Simulation summary

tetragonal ZnPt6W [P4/mmm, no. 123], neutral helium interstitial (He_i), 32-site supercell, all Δμ = 0 relative to the elemental phases; PET-OMat-S (machine-learned potential); defect formation energy 3.14 eV
tetragonal In2Ra3O5F2 [I4/mmm, no. 139]; r²SCAN; energy separation between the two highest valence bands 0.00 eV
Ta5Nb6Mo [Cmmm]; r²SCAN; ⟨q_Bader⟩(Ta) -0.08 e; ⟨q_Bader⟩(Nb) 0.18 e; ⟨q_Bader⟩(Mo) -0.65 e
trigonal Ga3In3P5As [P3m1, no. 156]; WC; me* 0.05 mₑ
tetragonal ZrMgN2 [I41/amd, no. 141]; derived from r2SCAN and from AFQMC on cohesion (with the RPA's size correction); AFQMC cohesive energy per unit volume 0.518 eV/Å³
orthorhombic PdPbO2 [Imma, no. 74], holes; r2SCAN with spin–orbit coupling (remark: The undoped crystal's own electrons and holes change the coefficient by 10 μV/K or more up to 10¹⁹ per cm³ at 300 K, up to 10²⁰ at 600 K and up to 10²⁰ at 900 K, and the second set's often at heavier doping and lower temperature too. Those values hang on the overlap, and on giving electrons and holes the same relaxation time. r2SCAN can close a real gap. HSE06 gives these bands a gap of 0.94 eV); highest power factor normalised by the relaxation time at 900 K with a Seebeck coefficient of magnitude no less than 100 microvolts per K 11 ×10¹⁰ W/(m K² s)
monoclinic Cu2Mg3As3O12 [C2/c, no. 15]; r²SCAN; splitting between the top valence band and the next same-spin band 0.39 eV
Cu2HgGeTe2S2 [C2]; r²SCAN; modulus of elasticity in shear 25 GPa; Young's modulus E 66 GPa